Computed values

Ti$_{4}$CrN$_{5}$ in R$\bar{3}$m was studied in BEEF-vdW, where its conventional cell volume (hexagonal axes, 30 atoms) equals 284.5 Å³ and its volume per atom equals 9.485 Å³.

Ni7Pd5 in C2/m was studied in r2SCAN, where its conventional cell volume (Z = 2) equals 303.6 Å³ and its volume per atom equals 12.65 Å³.

Within r2SCAN, Rb2KPaF8 in I-4m2 is found to have a cell volume V (24 atoms) of 448.3 Å³.

Within PBE, LaGaTe$_{2}$H$_{2}$ in Pmm2 is found to have a unit cell volume of 135.0 Å³ and a number of formula units Z of 1.

Within r2SCAN, Zr in P6$_{3}$/mmc is found to have a volume of the conventional unit cell (6 atoms) of 140.8 Å³.

ZrSi$_{5}$Ge$_{6}$ in P3m1 was studied in PBEsol, where its conventional cell volume equals 275.5 Å³, its number of formula units Z equals 1 and its volume per atom equals 22.95 Å³.

Mg$_{2}$Pd$_{6}$Be in Fm$\bar{3}$m was studied in r2SCAN, where its unit cell volume (36 atoms) equals 537.5 Å³.

Fe$_{9}$Ir$_{3}$B$_{4}$ in Pm was studied in r2SCAN, where its unit cell volume equals 169.4 Å³ and its number of atoms in the cell equals 16.

Within r2SCAN, V$_{2}$Os$_{3}$Si in I4/mmm is found to have a unit cell volume (24 atoms) of 317.8 Å³.

Co$_{6}$AgNi in P$\bar{6}$m2 was studied in MACE-MPA-0 (machine-learned potential), where its unit cell volume (8 atoms) equals 94.50 Å³.

Pd$_{3}$Zn in Imm2 was studied in MACE-MPA-0 (machine-learned potential), where its unit cell volume equals 121.4 Å³ and its number of atoms in the cell equals 8.

IrNi$_{4}$Ag in P3m1 was studied in MACE-MPA-0 (machine-learned potential), where its unit cell volume equals 77.04 Å³ and its number of atoms in the cell equals 6.